First-principles data

| crystal | method | remark | result |
|---|---|---|---|
| Pd(111) (Fm-3m)/TiGe2(111) (Fddd) stack | r²SCAN+rVV10 | - | ideal work of separation 3.57 J/m²; shortest film–substrate distance 2.28 angstrom; Φ(Pd) − Φ(TiGe2) 0.79 eV |
| P63/mmc Ti2AlN(0001) on Pm-3n Mo3Ge(100) | r²SCAN+rVV10 | - | ideal work of separation 4.91 J/m²; shortest film–substrate distance 2.62 angstrom; Φ(Ti2AlN) − Φ(Mo3Ge) 0.28 eV |
| Sc2Se3(001) (Fddd)/InGaP2(112) (P-4m2) [zincblende (110)] stack | r²SCAN+rVV10 | - | ideal work of separation 1.07 J/m²; shortest film–substrate distance 2.52 angstrom; interface dipole Δ -0.30 eV |
| P63/mmc Ti(0001) on Pbcm PbO(100) | r²SCAN+rVV10 | this method failed a lab check: work of separation | ideal work of separation 1.30 J/m² |
| Nb5Te4(110) (I4/m)/TiSi2(111) (Fddd) stack | r²SCAN+rVV10 | - | ideal work of separation 0.856 J/m²; shortest film–substrate distance 2.52 angstrom; Φ(Nb5Te4) − Φ(TiSi2) -0.567 eV |
| SiO2(001) (P41212)/HfO2(100) (Pca21) stack | r²SCAN+rVV10 | - | ideal work of separation 3.21 J/m²; shortest film–substrate distance 1.64 angstrom; interface dipole Δ 1.33 eV |
| Ge(110) (Fd-3m)/ZnSe(110) (F-43m) stack | r²SCAN+rVV10 | - | ideal work of separation 1.53 J/m²; shortest film–substrate distance 2.39 angstrom; interface dipole Δ 0.0915 eV |
| NdZn(111) (Pm-3m)/CdF2(111) (Fm-3m) stack, lattice match 2 | r²SCAN+rVV10 | this method failed a lab check: work of separation | ideal work of separation 3.02 J/m² |
| P4132 Mo3Al2C(100) on Pm-3m FeNi3(100) | r²SCAN+rVV10 | - | ideal work of separation 4.18 J/m²; shortest film–substrate distance 1.94 angstrom; Φ(Mo3Al2C) − Φ(FeNi3) -0.67 eV |
| NdHg(110) (Pm-3m)/Y5Si3(10-10) (P63/mcm) stack | r²SCAN+rVV10 | - | ideal work of separation 1.93 J/m²; shortest film–substrate distance 2.66 angstrom; Φ(NdHg) − Φ(Y5Si3) -0.91 eV |
| YNiBi(100) (F-43m)/BaTiO3(100) (Amm2) stack | r²SCAN+rVV10 | - | ideal work of separation 1.61 J/m²; shortest film–substrate distance 1.79 angstrom; interface dipole Δ -0.26 eV |
| Hf5Si3(0001) (P63/mcm)/CaZn2P2(0001) (P-3m1) stack | r²SCAN+rVV10 | this method failed a lab check: work of separation | ideal work of separation 2.31 J/m² |
| Li2Se(110) (Fm-3m)/CaSnO3(010) (Pnma) stack | r²SCAN+rVV10 | - | ideal work of separation 1.18 J/m²; shortest film–substrate distance 1.86 angstrom; interface dipole Δ 0.52 eV |
| Cs2HgO2(101) (I4/mmm)/La2GeI2(0001) (R-3m) stack | r²SCAN+rVV10 | - | ideal work of separation 0.190 J/m²; shortest film–substrate distance 3.77 angstrom; interface dipole Δ -1.41 eV |
| ZrO2(100) (Pca21)/Ca2V2O7(101) (P-1) stack | r²SCAN+rVV10 | - | ideal work of separation 0.911 J/m²; shortest film–substrate distance 2.11 angstrom; interface dipole Δ 0.906 eV |
| Ni(001)/SnO2(110) (rutile structure) | r²SCAN+rVV10 | this method failed a lab check: a work of adhesion's change between two substrates | ideal work of separation 2.04 J/m²; Wad (capped at 2γ_metal) 2.04 J/m²; equilibrium contact angle 108 degrees |
| HfO2(100) (Pca21)/KAlF4(001) (P4/mbm) stack | r²SCAN+rVV10 | - | ideal work of separation 0.29 J/m²; shortest film–substrate distance 2.80 angstrom; interface dipole Δ 0.77 eV |
| Sc2S3(001) (Fddd)/SiC(110) (F-43m) stack | r²SCAN+rVV10 | - | ideal work of separation 1.08 J/m²; shortest film–substrate distance 2.15 angstrom; interface dipole Δ -0.97 eV |
| ZnWO4(010) (P2/c)/CoF2(100) (P42/mnm) stack | r²SCAN+rVV10 | - | ideal work of separation 0.502 J/m²; shortest film–substrate distance 2.10 angstrom; interface dipole Δ -0.425 eV |
| InAs(110) (F-43m)/AgAlO2(10-10) (P63/mmc) stack | r²SCAN+rVV10 | - | ideal work of separation 0.82 J/m²; shortest film–substrate distance 2.08 angstrom; interface dipole Δ 0.18 eV |
| AgGaS2(101) (I-42d)/Ge(110) (Fd-3m) stack | r²SCAN+rVV10 | - | ideal work of separation 1.07 J/m²; shortest film–substrate distance 2.32 angstrom; interface dipole Δ 0.28 eV |
| ZrRh3(110) (Pm-3m)/ScRh3(110) (Pm-3m) stack, lattice match 3 | r²SCAN+rVV10 | - | ideal work of separation 5.54 J/m²; shortest film–substrate distance 2.75 angstrom; Φ(ZrRh3) − Φ(ScRh3) -0.528 eV |
| Pm-3m YbHg(110) on Ia-3 Tm2O3(110) | r²SCAN+rVV10 | this method failed a lab check: work of separation | ideal work of separation 1.84 J/m² |
| I4/mmm In(001) on Pbcn V2C(111), fit 2 | r²SCAN+rVV10 | - | ideal work of separation 2.75 J/m²; shortest film–substrate distance 2.37 angstrom; Φ(In) − Φ(V2C) 0.353 eV |
| In(101)/CoSi2(111) (fluorite structure) | r²SCAN+rVV10 | - | ideal work of separation 1.83 J/m²; Wad (capped at 2γ_metal) 1.03 J/m²; equilibrium contact angle 0 degrees; vertical distance across the interface 2.34 angstrom |
| Cr(111) (Im-3m)/Bi2O3(10-1) (P21/c) stack | r²SCAN+rVV10 | this method failed a lab check: work of separation | ideal work of separation 3.20 J/m² |
| YOF(0001) (R-3m)/BN(0001) (P63/mmc) stack | r²SCAN+rVV10 | - | ideal work of separation 0.312 J/m²; shortest film–substrate distance 2.92 angstrom; interface dipole Δ 0.0426 eV |
| CaSnF6(01-12) (R-3)/AgAlO2(11-20) (P63/mmc) stack | r²SCAN+rVV10 | - | ideal work of separation 0.74 J/m²; shortest film–substrate distance 1.92 angstrom; interface dipole Δ 1.41 eV |
| Pnma NdScO3(100) on Fd-3m Si(100), fit 2 | r²SCAN+rVV10 | - | ideal work of separation 1.60 J/m²; shortest film–substrate distance 1.71 angstrom; interface dipole Δ -1.79 eV |
| Au(100) (Fm-3m)/ZrRu(100) (Pm-3m) stack | r²SCAN+rVV10 | - | ideal work of separation 3.85 J/m²; shortest film–substrate distance 2.76 angstrom; Φ(Au) − Φ(ZrRu) 0.969 eV |
| Ir(111)/LiF(110) (rock salt structure) | r²SCAN+rVV10 | this method failed a lab check: a work of adhesion's change between two substrates | ideal work of separation 0.60 J/m²; Wad (capped at 2γ_metal) 0.60 J/m²; equilibrium contact angle 142 degrees |
| HfSiO4(110) (I41/amd)/GaO2H(100) (Pnma) stack | r²SCAN+rVV10 | - | ideal work of separation 1.34 J/m²; shortest film–substrate distance 1.62 angstrom; interface dipole Δ 1.10 eV |